{"formula": "Y₄Sn₂Ge", "sg": "C2/m", "xc": "r²SCAN", "local magnetic moment on Sn [μB]": -0.03, "local magnetic moment on Ge [μB]": -0.06}
{"formula": "Cs2Ba2PuO6", "sg": "C2/m", "xc": "r²SCAN", "local magnetic moment on Pu [μB]": 2.10}
{"formula": "Cs₂NpIr₃O₁₂", "sg": "R-3m", "xc": "r²SCAN", "local magnetic moment on Np [μB]": -1.03}
{"formula": "Fr₂NaMoF₆", "sg": "Fm-3m", "xc": "r2SCAN+U", "local magnetic moment on Mo [μB]": 1.77, "local magnetic moment on F [μB]": 0.03}
{"formula": "vanadium(III) bromide", "sg": "P-1", "xc": "r2SCAN+U+rVV10", "local magnetic moment on V [μB]": 1.86}
{"formula": "Pt₂MnIn", "sg": "I4/mmm", "xc": "r²SCAN", "local magnetic moment on Pt [μB]": 0.17, "local magnetic moment on Mn [μB]": 4.12}
{"formula": "YFe₁₀Si₂", "sg": "Immm", "xc": "r²SCAN", "local magnetic moment on Y [μB]": -0.30, "local magnetic moment on Si [μB]": -0.11}
{"formula": "Y₆CuBi₂", "sg": "P-62m", "xc": "r2SCAN+rVV10", "local magnetic moment on Cu [μB]": 0.07, "local magnetic moment on Bi [μB]": -0.03}
{"formula": "VW₂Al₈", "sg": "C2/m", "xc": "r²SCAN", "local magnetic moment on V [μB]": 0.46, "local magnetic moment on W [μB]": 0.11}
{"formula": "Ga-1212 Sr₂EuCu₂GaO₇", "xc": "r2SCAN+U", "local magnetic moment on Eu [μB]": 6.03}
{"formula": "Na₂UTi₂S₆", "sg": "C2/m", "xc": "r²SCAN", "local magnetic moment on U [μB]": 1.95, "local magnetic moment on Ti [μB]": 0.71}
{"formula": "NiIr₂", "sg": "Pnma", "xc": "r²SCAN", "local magnetic moment on Ni [μB]": 0.63}